When Hf2IrIn (space group P4/mmm) is calculated with r²SCAN, the quadrupole coupling size (In) is 236 MHz and the highest NQR line (In) is 39.4 MHz.
When Ge$_2$SbO$_6$ (space group C2/c, monoclinic) is calculated with r²SCAN, the quadrupole coupling size (Sb) is 53.1 MHz and the highest NQR line (Sb) is 14.6 MHz.